When AgSCl₅ [Imma, no. 74] is calculated with r²SCAN+rVV10, the density-of-states mass md* for holes is 3.1 mₑ, the effective valence band density of states (300 K) is 1.4e+20 cm^-3 and the energy separation between the two highest valence bands is 0.03 eV.